Calculated properties

| crystal | space group | theory | σ_abs/V for a small spherical nanoparticle in water at λ = 400–700 nm [μm²/μm³] | σ_abs/V for a small spherical nanoparticle in water at λ = 700–1350 nm [μm²/μm³] |
|---|---|---|---|---|
| Au2Ca8Sn | C2/m, no. 12 | r2SCAN meta-GGA | 35 | 6.2 |
| AlMg14Si | P-6m2, no. 187 | r2SCAN meta-GGA | 5.6 | 1.5 |
| Ag6MgZn | P-6m2, no. 187 | r2SCAN meta-GGA | 21 | 1.0 |
| AsEu4Se3 | I4/mmm, no. 139 | r²SCAN+rVV10 | 7.5 | 5.0 |
| Ni5Zn | Cmmm | r2SCAN meta-GGA | 17 | 3.4 |
| AgGaLa4 | P4/mcc, no. 124 | r2SCAN meta-GGA | 19 | 3.6 |
| La2RhZn3 | Pmm2, no. 25 | r2SCAN meta-GGA | 22 | 4.4 |
| Ca2MgPd3Sn4 | P-4m2, no. 115 | r2SCAN meta-GGA | 31 | 5.2 |
| Hf6MgZr | Amm2, no. 38 | r2SCAN meta-GGA | 13 | 4.9 |
| Hf6In5Nb | Cmmm, no. 65 | r2SCAN meta-GGA | 13 | 5.2 |
| Au2La3Pd3 | P-62m, no. 189 | r2SCAN meta-GGA | 17 | 8.1 |
| Pd8Se2Te | C2/m, no. 12 | r2SCAN meta-GGA | 19 | 5.8 |
| Ga2Ru2Sc | P4/mbm, no. 127 | r2SCAN meta-GGA | 17 | 4.2 |
| GaInScY | P4mm, no. 99 | r2SCAN meta-GGA | 14 | 4.4 |
| Au5Cu4Ge | P4/mmm, no. 123 | r2SCAN meta-GGA | 22 | 2.4 |
| CaRh5As2 | Immm | r2SCAN meta-GGA | 16 | 4.6 |